At the DFT (r2SCAN) level, the Y-Zr-Pt compound Y₂ZrPt₂ in P4/mbm shows an energy above hull of 99 meV/atom, a cohesive energy of 6.08 eV/atom, a states at Fermi level of 0.94 per eV per atom, an unenhanced Sommerfeld coefficient of 11.05 mJ/(mol K²), a density of 9.66 g/cm³ and a formation energy with spin-orbit coupling of -1.013 eV/atom.